Computed values

Formula & Symmetry & System & Method & Remark & Result \\
\hline
CsAg3Br4 & Pm-3m & - & LDA & - & heat of formation -0.56 eV per atom \\
orthorhombic Y$_{3}$Ni$_{6}$Sn$_{5}$ & Immm & - & r²SCAN & - & reflectance at 450 nm 43 %; reflectance at 550 nm 44 %; reflectance at 633 nm 49 %; reflectance at 650 nm 50 % \\
ThPu2C2 & R-3m & - & r²SCAN & - & CIE L* 73; CIELAB a* 4; b* (CIELAB color) 7; colour coordinate C* (CIELAB) 8 \\
NiAs-type titanium monosulphide & - & Li$_{\mathrm{Ti}}$, 1 in 18 & GGA-PBEsol & - & substitution energy E$_{sub}$ 0.83 eV \\
KLiMgSiS4 & I-4 & - & HSE & - & computed smallest direct gap 4.40 eV \\
trigonal PdPtBr$_{6}$ & P$\bar{3}$1m & - & r²SCAN+rVV10 & - & cell volume per atom 28.3 Å³ per atom \\
cubic EuPd$_{3}$ & Pm$\bar{3}$m & - & r²SCAN & - & heat of formation -0.57 eV per atom \\
neodymium orthoborate (011) (Pnma)/MgB$_{9}$N(0001) (R$\bar{3}$m) stack & - & - & r²SCAN+rVV10 with HSE06 band edges & 4f levels left out & valence band discontinuity ΔE$_{v}$ (positive if higher in the film) -1.87 eV; conduction band discontinuity ΔE$_{c}$ (positive if higher in the film) 2.20 eV \\
monoclinic Mn$_{4}$PAs$_{3}$ & Pm & +1.2% uniaxial strain along [001] & GGA-PBEsol & - & maximum distance from P to its first-shell neighbors 2.481 angstrom; mean ε$_{trans}$ -0.378 % \\
triclinic lithium rhenate(VII) (LiReO$_{4}$) & P$\bar{1}$ & - & r²SCAN & - & K$_{0}$ 36 GPa \\
Ba2In2O5 & Ima2 & N on O's site, site 4b at 0.25 0.63 0.37, in the growth that favours it most & r²SCAN with HSE06 band edges & - & defect formation energy ΔH$_{D}$,q (q = +2, E$_{F}$ = E$_{V}$) 2.70 eV; defect formation energy ΔH$_{D}$,q (q = +1, E$_{F}$ = E$_{V}$) 3.28 eV; defect formation energy ΔH$_{D}$,q (q = 0, E$_{F}$ = E$_{V}$) 2.70 eV; defect formation energy ΔH$_{D}$,q (q = -1, E$_{F}$ = E$_{V}$) 4.11 eV \\
monoclinic Y$_{4}$C$_{7}$ & P2$_{1}$/c & N$_{\mathrm{C}}$, site 2a at 0 0 0, in the growth that favours it most & r²SCAN with HSE06 band edges & Its formation energy is below zero at every Fermi level, so either the crystal takes up this defect in bulk, or a competing phase that would limit it isn't listed & defect formation energy ΔH$_{D}$,q (q = +1, E$_{F}$ = E$_{V}$) -0.70 eV; defect formation energy ΔH$_{D}$,q (q = 0, E$_{F}$ = E$_{V}$) -0.40 eV \\